Simulation summary

Crystal  Space group  Method  Result
hexagonal Zr3Nb2Ge3  P6_3/mcm  r²SCAN  unit cell volume 297.6 Å³; number of formula units Z 2; volume per atom 18.60 Å³
monoclinic cesium dititanate  C2/m  r2SCAN+D3(BJ)  volume of the unit cell 318.5 Å³; number of formula units Z 2